tetragonal Sr$_2$Au$_4$Zn$_2$Ga [I4/mmm]; r2SCAN; real permittivity ε′ at 633 nm: -8.4; optical dielectric constant (imaginary part, 633 nm): 9.0